Calculated properties

With HSE06, we obtain for GaB4As3PSb (space group P1) a cell volume of 155.0 Å³ and a number of atoms in the cell of 10.

With r2SCAN, we obtain for CdGa4Sb4Se (space group Cm) a volume of the unit cell (Z = 2) of 577.2 Å³ and a volume per atom of 28.86 Å³.

Calculations on CdZn3S2Se2 (space group Fmm2) with Stillinger-Weber (force field) yield a volume of the unit cell of 722.1 Å³ and a number of formula units Z of 4.

Calculations on FeB4 (space group Pnnm) with PBEsol yield a volume of the unit cell of 70.68 Å³ and a number of formula units Z of 2.

Calculations on hcp Cd (space group P63/mmc) with r2SCAN (remark: doubtful: it relaxed to a cell whose proportions differ from the given one's by over 8%) yield a volume of the conventional unit cell (2 atoms) of 43.91 Å³ and a volume per atom of 21.95 Å³.

With r2SCAN, we obtain for Sn2Rb6O7 (space group P21) a unit cell volume of 681.0 Å³, a number of formula units Z of 2 and a volume per atom of 22.70 Å³.

Calculations on Na8InAg3Pb4 (space group P-6m2) with PBE yield a unit cell volume of 469.1 Å³ and a number of formula units Z of 1.

Calculations on UHSe (space group P-6m2) with r2SCAN yield a unit cell volume (3 atoms) of 54.57 Å³ and a volume per atom of 18.19 Å³.